Computed values

## RbKFe₂S₄ in C2
r2SCAN results
Curie point: 296 K
magnetic transition temperature (MFA): 2020 K
paramagnetic Curie temperature θp: -2340 K
magnon energy bandwidth: 240 meV

## Ba₃InHf₂O₉ in P3̄m1
r2SCAN results
Curie point: 77 K
magnetic transition temperature (MFA): 98 K
paramagnetic Curie temperature θp: 98 K
magnon energy bandwidth: 620 meV

## BaMoF₇ in P2₁/m
r²SCAN+U results
Curie point: 0.91 K
magnetic transition temperature (MFA): 1.4 K
paramagnetic Curie temperature θp: 1.4 K
magnon energy bandwidth: 1.4 meV
spin wave stiffness D: 2.5 meV Å²
exchange stiffness constant: 0.01 pJ/m

## Tl2NbBr6 in P21/c
r²SCAN+rVV10 results
Curie point: 19 K
magnetic transition temperature (MFA): 27 K
paramagnetic Curie temperature θp: 27 K
magnon energy bandwidth: 32 meV
spin wave stiffness D: 100 meV Å²
exchange stiffness constant: 0.14 pJ/m

## FeRhF6 in R-3
r²SCAN+U results
Curie point: 25 K
magnetic transition temperature (MFA): 29 K
paramagnetic Curie temperature θp: 29 K
magnon energy bandwidth: 4.4 meV
spin wave stiffness D: 17 meV Å²
exchange stiffness constant: 0.35 pJ/m

## Hg₂IrF₈ in C2/m
r2SCAN results
Curie point: 2.2 K
magnetic transition temperature (MFA): 3.6 K
paramagnetic Curie temperature θp: 3.6 K
magnon energy bandwidth: 3.8 meV
spin wave stiffness D: 6.6 meV Å²
exchange stiffness constant: 0.02 pJ/m

## CaEuAsCl in R3m
r²SCAN+U results
Curie point: 2.6 K
magnetic transition temperature (MFA): 4.9 K
paramagnetic Curie temperature θp: 4.9 K
magnon energy bandwidth: 0.57 meV
exchange stiffness constant: 0.01 pJ/m

## RbCaVBr₆ in P312
r²SCAN+U+rVV10 results
Curie point: 0.40 K
magnetic transition temperature (MFA): 0.58 K
paramagnetic Curie temperature θp: 0.58 K
magnon energy bandwidth: 0.23 meV
spin wave stiffness D: 1.0 meV Å²
exchange stiffness constant: 0.00 pJ/m

## La₂CoZnN in P4/mmm
r2SCAN results
Curie point: 343 K
magnetic transition temperature (MFA): 715 K
paramagnetic Curie temperature θp: 715 K
magnon energy bandwidth: 532 meV

## CuFeCr₄Se₈ in F4̄3m
r2SCAN results
Curie point: 288 K
magnetic transition temperature (MFA): 424 K
magnon energy bandwidth: 109 meV
spin wave stiffness D: 275 meV Å²
exchange stiffness constant: 2.7 pJ/m

## EuRu₄P₁₂ in Im3̄
r²SCAN+U results
Curie point: 13 K
magnetic transition temperature (MFA): 17 K
paramagnetic Curie temperature θp: 17 K
expt.: Curie temperature 17.8 K (filled skutterudite, single crystal, resistivity derivative), Curie-Weiss temperature 18 K (filled skutterudite)

## RbTl₂MnCl₆ in P2₁/c
r²SCAN+U+rVV10 results
Curie point: 11 K
magnetic transition temperature (MFA): 16 K
paramagnetic Curie temperature θp: 16 K
magnon energy bandwidth: 3.2 meV
spin wave stiffness D: 14 meV Å²
exchange stiffness constant: 0.08 pJ/m

## VAl12 in Im-3
r2SCAN results
Curie point: 465 K
magnetic transition temperature (MFA): 603 K
paramagnetic Curie temperature θp: 603 K
magnon energy bandwidth: 400 meV

## Ra₂MnUO₆ in Fm3̄m
r²SCAN+U results
Curie point: 35 K
magnetic transition temperature (MFA): 42 K
paramagnetic Curie temperature θp: 42 K
magnon energy bandwidth: 7.8 meV

## NaSn2MoF8 in P-1
r²SCAN+U results
Curie point: 0.68 K
magnetic transition temperature (MFA): 1.0 K
paramagnetic Curie temperature θp: 1.0 K
magnon energy bandwidth: 0.38 meV
spin wave stiffness D: 0.83 meV Å²
exchange stiffness constant: 0.01 pJ/m

## NaCrGeSe3 in P21/m
r²SCAN+rVV10 results
Curie point: 71 K
magnetic transition temperature (MFA): 181 K
paramagnetic Curie temperature θp: 181 K
magnon energy bandwidth: 49 meV